Calculated properties

* PrOs2B2 [Fddd]: PBEsol, harmonic edge ratio ν$_{high}$/ν$_{low}$ of the lowest-frequency vibrational band gap calculated with PBEsol (1 if no gap opens) 1.59, phonon zero-point energy (ZPE) with the PBEsol functional 55.8 meV per atom, harmonic lattice entropy at 298 K from PBEsol phonons 134.0 J/(mol K), harmonic C$_v$(298 K) from PBEsol 100.5 J/(mol K)
* orthorhombic HfOsP [#62]: PBEsol, harmonic edge ratio ν$_{high}$/ν$_{low}$ of the lowest-frequency vibrational band gap calculated with PBEsol (1 if no gap opens) 1.73, phonon zero-point energy (ZPE) with the PBEsol functional 36.9 meV per atom, harmonic lattice entropy at 298 K from PBEsol phonons 93.3 J/(mol K)
* tetragonal BaRh$_3$AlP$_2$ [#129]: PBEsol, harmonic edge ratio ν$_{high}$/ν$_{low}$ of the lowest-frequency vibrational band gap calculated with PBEsol (1 if no gap opens) 1.18, phonon zero-point energy (ZPE) with the PBEsol functional 38.7 meV per atom, harmonic lattice entropy at 298 K from PBEsol phonons 209.3 J/(mol K), harmonic C$_v$(298 K) from PBEsol 158.2 J/(mol K)
* orthorhombic TlInI$_2$ [#38], element: Tl: PBEsol, harmonic edge ratio ν$_{high}$/ν$_{low}$ of the lowest-frequency vibrational band gap calculated with PBEsol (1 if no gap opens) 1, phonon zero-point energy (ZPE) with the PBEsol functional 10.0 meV per atom, harmonic lattice entropy at 298 K from PBEsol phonons 243.2 J/(mol K), harmonic C$_v$(298 K) from PBEsol 99.2 J/(mol K), Tl-projected mean phonon frequency from PBEsol 39 cm^-1, one-dimensional root mean square displacement of thallium atoms at 298 K (PBEsol) 0.192 Å
* trigonal ScNbSnB$_2$ [#156]: PBEsol, harmonic edge ratio ν$_{high}$/ν$_{low}$ of the lowest-frequency vibrational band gap calculated with PBEsol (1 if no gap opens) 1.51, phonon zero-point energy (ZPE) with the PBEsol functional 66.4 meV per atom, harmonic lattice entropy at 298 K from PBEsol phonons 100.5 J/(mol K)
* ZrNbGaC [P-6m2]: PBEsol, harmonic edge ratio ν$_{high}$/ν$_{low}$ of the lowest-frequency vibrational band gap calculated with PBEsol (1 if no gap opens) 1.97, phonon zero-point energy (ZPE) with the PBEsol functional 53.4 meV per atom, harmonic lattice entropy at 298 K from PBEsol phonons 99.6 J/(mol K)
* rhombohedral Ca$_3$UO$_6$ [#146]: PBEsol, harmonic edge ratio ν$_{high}$/ν$_{low}$ of the lowest-frequency vibrational band gap calculated with PBEsol (1 if no gap opens) 1.06, phonon zero-point energy (ZPE) with the PBEsol functional 56.6 meV per atom, harmonic lattice entropy at 298 K from PBEsol phonons 216 J/(mol K), harmonic C$_v$(298 K) from PBEsol 205 J/(mol K)
* RbNbBr3Cl3 [R3], element: Rb: PBEsol, harmonic edge ratio ν$_{high}$/ν$_{low}$ of the lowest-frequency vibrational band gap calculated with PBEsol (1 if no gap opens) 1.48, phonon zero-point energy (ZPE) with the PBEsol functional 23.1 meV per atom, harmonic lattice entropy at 298 K from PBEsol phonons 376.0 J/(mol K), harmonic C$_v$(298 K) from PBEsol 190.4 J/(mol K), Rb-projected mean phonon frequency from PBEsol 40 cm^-1
* orthorhombic Y$_2$ScC$_4$S [#44]: PBEsol, harmonic edge ratio ν$_{high}$/ν$_{low}$ of the lowest-frequency vibrational band gap calculated with PBEsol (1 if no gap opens) 1.26, phonon zero-point energy (ZPE) with the PBEsol functional 70.7 meV per atom, harmonic lattice entropy at 298 K from PBEsol phonons 171.2 J/(mol K), harmonic C$_v$(298 K) from PBEsol 155.2 J/(mol K)
* TiGeO4 [P2/c]: PBEsol, harmonic edge ratio ν$_{high}$/ν$_{low}$ of the lowest-frequency vibrational band gap calculated with PBEsol (1 if no gap opens) 1, phonon zero-point energy (ZPE) with the PBEsol functional 75.4 meV per atom, harmonic lattice entropy at 298 K from PBEsol phonons 90.6 J/(mol K), harmonic C$_v$(298 K) from PBEsol 108.0 J/(mol K)
* hexagonal Ba$_3$N [#193], element: Ba: PBEsol, harmonic edge ratio ν$_{high}$/ν$_{low}$ of the lowest-frequency vibrational band gap calculated with PBEsol (1 if no gap opens) 1.06, phonon zero-point energy (ZPE) with the PBEsol functional 21.7 meV per atom, harmonic lattice entropy at 298 K from PBEsol phonons 186.8 J/(mol K), harmonic C$_v$(298 K) from PBEsol 96.0 J/(mol K), Ba-projected mean phonon frequency from PBEsol 71 cm^-1, one-dimensional root mean square displacement of barium atoms at 298 K (PBEsol) 0.166 Å
* monoclinic RbBeP [#12]: PBEsol, harmonic edge ratio ν$_{high}$/ν$_{low}$ of the lowest-frequency vibrational band gap calculated with PBEsol (1 if no gap opens) 1.32, phonon zero-point energy (ZPE) with the PBEsol functional 48.3 meV per atom, harmonic lattice entropy at 298 K from PBEsol phonons 93.9 J/(mol K)